Calculated properties

HfNiP (P-6m2) was studied in r2SCAN, where its energy above hull equals 0.0 meV/atom, its cohesive energy equals 5.96 eV/atom, its states at Fermi level equals 0.54 per eV per atom, its unenhanced Sommerfeld coefficient equals 3.84 mJ/(mol K²), its density equals 10.36 g/cm³ and its formation energy with spin-orbit coupling equals -1.157 eV/atom.
Ni5In (Cmmm) was studied in r2SCAN, where its energy above hull equals 72 meV/atom, its cohesive energy equals 4.28 eV/atom, its states at Fermi level equals 0.91 per eV per atom, its unenhanced Sommerfeld coefficient equals 12.90 mJ/(mol K²) and its density equals 9.46 g/cm³.
Within r2SCAN, YPt2Ga (P63/mmc) is found to have an energy above hull of 19 meV/atom, a cohesive energy of 5.71 eV/atom, a states at Fermi level of 0.49 per eV per atom, an unenhanced Sommerfeld coefficient of 4.64 mJ/(mol K²), a density of 12.21 g/cm³ and a formation energy with spin-orbit coupling of -1.102 eV/atom.
Within r²SCAN+rVV10, Sr3Pd2Bi4 (C2/m) is found to have an energy above hull of 62 meV/atom, a cohesive energy of 3.52 eV/atom, a states at Fermi level of 0.21 per eV per atom, an unenhanced Sommerfeld coefficient of 4.50 mJ/(mol K²), a density of 7.88 g/cm³ and a formation energy with spin-orbit coupling of -0.731 eV/atom.
Within r2SCAN, Y2NiSi (P21/m) is found to have an energy above hull of 33 meV/atom, a cohesive energy of 5.06 eV/atom, a states at Fermi level of 0.34 per eV per atom, an unenhanced Sommerfeld coefficient of 3.24 mJ/(mol K²) and a density of 5.12 g/cm³.
Within r2SCAN, Pd12Cu3Ga (P4/mmm) is found to have an energy above hull of 27 meV/atom, a cohesive energy of 4.14 eV/atom, a states at Fermi level of 1.02 per eV per atom, an unenhanced Sommerfeld coefficient of 38.6 mJ/(mol K²) and a density of 11.19 g/cm³.
Within r2SCAN, V4W2C3As3 (C2/c) is found to have an energy above hull of 103 meV/atom, a cohesive energy of 5.89 eV/atom, a states at Fermi level of 0.54 per eV per atom, an unenhanced Sommerfeld coefficient of 15.2 mJ/(mol K²), a density of 9.32 g/cm³ and a formation energy with spin-orbit coupling of -0.376 eV/atom.
Within r²SCAN+rVV10, Na8UO6 (R-3) is found to have an energy above hull of 25 meV/atom, a cohesive energy of 4.12 eV/atom, a states at Fermi level of 0.14 per eV per atom, an unenhanced Sommerfeld coefficient of 4.8 mJ/(mol K²), a density of 3.38 g/cm³ and a formation energy with spin-orbit coupling of -1.997 eV/atom.